DFT results

With r2SCAN, we obtain for Rh$_3$Co$_3$Nb$_2$ [Pmmm] a mean field temperature of 543 K, a Curie Weiss temperature of 519 K and a magnon bandwidth of 480 meV.